Simulation summary

* rhombohedral MgZn₆O₇ (space group R3), neutral zinc-site vacancy (site 1 of 2), 28-site supercell, all Δμ = 0 relative to the elemental phases: MACE-MPA-0+D3(BJ) (machine-learned potential) formation energy 4.9 eV
* monoclinic Sr₆AlRu₂O₁₂ (space group C2/m): r²SCAN mean on site force constant (Sr) 114 N/m, mean on site force constant (Al) 240 N/m, mean on site force constant (Ru) 529 N/m, mean on site force constant (O) 162 N/m
* monoclinic Ti₃CoAl₈ (space group P2/m), neutral cobalt antisite on the titanium site (next to 10 Al and 2 Co), 24-site supercell, all Δμ = 0 relative to the elemental phases: GGA-PBEsol formation energy 1.1 eV
* rhombohedral CaBiO₃ (space group R3): r²SCAN (remark: signs depend on the cell's orientation) ions' part of the Pockels coefficient (r22) -2.40 pm/V, ions' part of the Pockels coefficient (r11) -3.74 pm/V, ions' part of the Pockels coefficient (r33) 2.94 pm/V, ions' part of the Pockels coefficient (r13) 3.47 pm/V, ions' part of the Pockels coefficient (r51) 2.71 pm/V, ions' part of the Pockels coefficient (r41) -0.20 pm/V
* monoclinic NaScP₂O₇ (space group P2₁/c): r²SCAN bulk modulus 61 GPa
* cubic Ru₂TiSi (space group Fm3̄m), n-type carriers: r2SCAN + spin-orbit coupling (remark: The undoped crystal's own electrons and holes change the coefficient by 10 μV/K or more up to 10¹⁹ per cm³ at 300 K, up to 10²⁰ at 600 K and up to 10²⁰ at 900 K, and the second set's often at heavier doping and lower temperature too. Those values, of which some even have their sign reversed, hang on the gap, and on giving electrons and holes the same relaxation time. HSE06 gives these bands a gap of 0.71 eV) highest power factor over relaxation time (300 K) 8.2 ×10¹⁰ W/(m K² s), highest power factor over relaxation time (600 K) 21 ×10¹⁰ W/(m K² s), highest power factor over relaxation time (900 K) 44 ×10¹⁰ W/(m K² s)
* LaErS3 (space group Pnma): r²SCAN (remark: 4f levels left out) energy above hull 0.0 meV/atom, density 5.65 g/cm³
* rhombohedral FeSn₃(PO₄)₆ (space group R3): r2SCAN+U electrons per atom (filled shells, Fe 3d) 5.6, band centre from the valence band top (filled shells, Fe 3d) -5.21 eV, electrons per atom (filled shells, Sn 5s) 0.6, band centre from the valence band top (filled shells, Sn 5s) -8.42 eV, electrons per atom (filled shells, Sn 5p) 0.9, band centre from the valence band top (filled shells, Sn 5p) -5.71 eV
* monoclinic HfO₂, diffusion of interstitial molybdenum, doubly positive, unpaired electrons: 2: HSE (remark: this method missed its lab check) migration barrier (along [1 0 1]) 2.81 eV
* ZnInGaO4 (space group R3m), Cr on Ga's site, in the growth that favours it most: r2SCAN with HSE06 band edges formation energy with Fermi level in mid gap 0.57 eV
* monoclinic Na₃La₂TmTe₆ (space group C2/m): r2SCAN+rVV10 volume 33 Å³/atom
* trigonal Li₃LaAs₂ (space group P3̄m1), (0001) slab, terminated by half a layer of Li, with Li and As beneath: r²SCAN surface energy 0.6 J/m2